Task: estimate the HSE06 fit to orders, Monte Carlo result for Ni2PtO4 (Cmmm, no. 65) (transition: Néel).
Answer: Néel temperature by the fit to orders in HSE06 224 K